Computed values

crystal  space group  case  method  remark  result
Al₂O₆W  P3̄1m, trigonal  mobile holes (h⁺)  r2SCAN with spin–orbit coupling  -  (S²σ/τ)_max at room temperature 14 ×10¹⁰ W/(m K² s); (S²σ/τ)_max at T = 600 K 44 ×10¹⁰ W/(m K² s); (S²σ/τ)_max at T = 900 K 69 ×10¹⁰ W/(m K² s)
La2HfO5  Pnma  holes  r2SCAN with spin–orbit coupling  -  (S²σ/τ)_max at T = 900 K 11 ×10¹⁰ W/(m K² s)
BiMgPSr₂  Cmc2₁, orthorhombic  mobile holes (h⁺)  r2SCAN with spin–orbit coupling  The undoped crystal's own electrons and holes change the coefficient by 10 μV/K or more up to 10¹⁸ per cm³ at 900 K, and the second set's often at heavier doping and lower temperature too. Those values hang on the gap, and on giving electrons and holes the same relaxation time. r2SCAN usually makes a gap too narrow. HSE06 gives these bands a gap of 0.95 eV  (S²σ/τ)_max at room temperature 3.1 ×10¹⁰ W/(m K² s); (S²σ/τ)_max at T = 600 K 11 ×10¹⁰ W/(m K² s); (S²σ/τ)_max at T = 900 K 20 ×10¹⁰ W/(m K² s)
O₆SnSr₄  R3̄c, rhombohedral  mobile holes (h⁺)  HSE06 with spin–orbit coupling  The holes are so heavy that they may hop rather than move in bands, which the calculation assumes  (S²σ/τ)_max at room temperature 14 ×10¹⁰ W/(m K² s); (S²σ/τ)_max at T = 600 K 16 ×10¹⁰ W/(m K² s); (S²σ/τ)_max at T = 900 K 16 ×10¹⁰ W/(m K² s)